First-principles data

crystal & symmetry & method & result \\
\hline
Sc7Zr & Pmm2 & r2SCAN meta-GGA & C11 114 GPa; C12 29.5 GPa; C13 42.6 GPa; C22 116 GPa; C23 30.9 GPa; C33 112 GPa \\
platinum aluminum silicide Pt$_{3}$AlSi$_{5}$ & C2/c & r2SCAN meta-GGA & C11 229 GPa; C12 152 GPa; C13 128 GPa; C22 200 GPa; C23 152 GPa; C33 226 GPa \\
InZn$_{2}$SbO$_{6}$ & R3 & r2SCAN meta-GGA & C11 313 GPa; C12 155 GPa; C13 120 GPa; C33 255 GPa; C44 66.3 GPa; C14 3.6 GPa \\
Sc7InS5 & Cmcm & r2SCAN meta-GGA & C44 46.2 GPa; C55 52.4 GPa; C66 82.3 GPa \\
C$_{16}$H$_{20}$Mo$_{6}$N$_{6}$O$_{22}$Zn & P$\bar{1}$ & r²SCAN+rVV10 & C45 -7.4 GPa; C46 7.7 GPa; C56 -5.1 GPa \\
rhodium iridium boride Rh$_{3}$IrB$_{3}$ & R$\bar{3}$ & r2SCAN meta-GGA & C11 333 GPa; C12 198 GPa; C13 197 GPa; C33 358 GPa; C44 79.7 GPa; C14 17.7 GPa \\
Pd5Cu4Ga & P4/mmm & r2SCAN meta-GGA & C11 195 GPa; C12 169 GPa; C13 154 GPa; C33 215 GPa; C44 95.4 GPa; C66 100 GPa \\
scandium platinum silicide Sc$_{2}$Pt$_{3}$Si$_{2}$ & Pbam & r2SCAN meta-GGA & C11 267 GPa; C12 119 GPa; C13 132 GPa; C22 335 GPa; C23 109 GPa; C33 293 GPa \\
Y2Ag2Te3Se & Cm & r²SCAN+rVV10 and r²SCAN & C44 28.3 GPa; C55 26.1 GPa; C66 19.1 GPa; C15 -0.1 GPa; C25 -0.1 GPa; C35 -0.2 GPa \\
Ti4Co4Ge7 & I4/mmm & r2SCAN meta-GGA & C11 323 GPa; C12 113 GPa; C13 88.6 GPa; C33 327 GPa; C44 93.1 GPa; C66 106 GPa \\
Mg$_{3}$Ag$_{4}$ intermetallic & I4/mmm & r2SCAN meta-GGA & C11 87.1 GPa; C12 68.5 GPa; C13 67.7 GPa; C33 87.3 GPa; C44 53.5 GPa; C66 56.5 GPa \\
potassium cerium silver sulfide KCeAgS$_{3}$ & Cmcm & r²SCAN+rVV10 & C11 92.6 GPa; C12 21.2 GPa; C13 15.4 GPa; C22 39.0 GPa; C23 15.6 GPa; C33 108 GPa \\
barium vanadium oxide Ba$_{3}$V$_{4}$O$_{13}$ & C2/c & r2SCAN meta-GGA & C44 14.1 GPa; C55 16.1 GPa; C66 20.4 GPa; C15 1.1 GPa; C25 -3.4 GPa; C35 -13.7 GPa \\
Ca$_{2}$SbAs$_{2}$ & P4/mbm & r²SCAN+rVV10 & C11 79.0 GPa; C12 62.7 GPa; C13 29.7 GPa; C33 103 GPa; C44 19.6 GPa; C66 48.8 GPa \\
iridarsenite (IrAs$_{2}$) & - & r2SCAN meta-GGA & C11 312 GPa; C12 80.6 GPa; C13 85.5 GPa; C22 393 GPa; C23 75.4 GPa; C33 332 GPa \\
CoMnP4O12 & C2/c & r²SCAN+U & C46 -6.8 GPa \\